Computed values

Within r2SCAN, hexagonal strontium magnesium fluoride Sr₄Mg₃F₁₄ (space group #189) is found to have a largest Pockels coefficient of 0.53 pm/V, a largest n3r of 1.69 pm/V and a largest n3r over the permittivity along the field of 0.15 pm/V.
Within r2SCAN, a neutral Ta vacancy in TaWMn4 (space group P-3m1) (Ta-rich) is found to have a unrelaxed formation energy of 4.30 eV and a change of net moment of 1.3 μB.
Within r2SCAN, monoclinic lithium chromium oxide Li₂Cr₂O₇ (space group #15) is found to have a bulk modulus of 36 GPa.
Within r2SCAN, orthorhombic Mg₂OSe (space group #59) (at 300 K) is found to have a lattice thermal conductivity of 7.7 W/(m K), an isotopically pure lattice thermal conductivity of 8.0 W/(m K), a lattice thermal conductivity in 100 nm grains of 5.6 W/(m K), a lattice thermal diffusivity of 3.3 mm²/s, an isochoric heat capacity of 2.32 MJ/(m³ K) and a heat capacity weighted anharmonic linewidth percent of frequency of 2.0.
Si_Al in rhombohedral intermetallic Ti₂AgAl₃ (space group #166) (1 in 12) was studied in SevenNet-l3i5 (machine-learned potential), where its substitution energy equals -0.09 eV.
Zr2TiO6 (space group P42/mnm) was studied in HSE06, where its calculated least direct gap equals 4.27 eV and its calculated band gap with spin-orbit coupling equals 4.20 eV.
Within r2SCAN+rVV10 with HSE06 band edges, P4/nmm NdOBr(001) on I-42d MgGeAs2(100) (remark: 4f levels left out) is found to have a valence offset (film less substrate) of -2.58 eV and a conduction offset (film less substrate) of 1.41 eV.
orthorhombic intermetallic Ru₂InGa₄Al (space group #58) (temperature: 300) was studied in derived from AMSET without the carriers' screening of phonons (r2SCAN's bands fitted to HSE06's, with spin-orbit coupling), and from the phonons' Boltzmann equation (r2SCAN), where its peak figure of merit with holes at 600 K for the lattice scaled from 300 K equals 0.55.
Within r2SCAN, monoclinic niobium nickel phosphide NbNi₄P₁₆ (space group #15) is found to have a nearest neighbours (P–P) of 2.20 Å, a nearest neighbours (Ni–P) of 2.22 Å and a nearest neighbours (Nb–P) of 2.53 Å.
rhombohedral MnGe₃I₈ (space group #166) was studied in r2SCAN+U+rVV10, where its mean Bader charge (Mn) equals 1.21 e, its mean Bader charge (Ge) equals 0.75 e and its mean Bader charge (I) equals -0.43 e.
Mg2Ag5In2 (space group Amm2) was studied in r2SCAN, where its interband ε2 (0.5 eV) equals 32, its interband ε2 (0.75 eV) equals 22, its interband ε2 (1 eV) equals 26, its interband ε2 (1.25 eV) equals 28, its interband ε2 (1.5 eV) equals 38 and its interband ε2 (2 eV) equals 29.
Within HSE06+SOC, n-type conduction in monoclinic Te₂O₅ (space group #4) is found to have a Seebeck coefficient at 900 K (doping 1e+18 per cm³) of -664 μV/K, a Seebeck coefficient at 900 K (doping 1e+19 per cm³) of -466 μV/K, a Seebeck coefficient at 900 K (doping 1e+20 per cm³) of -271 μV/K and a Seebeck coefficient at 900 K (doping 1e+21 per cm³) of -96 μV/K.